BaPt3Si [P4mm]
functional: r2SCAN
DOS(E_F) (with SOC): 0.16 per eV per atom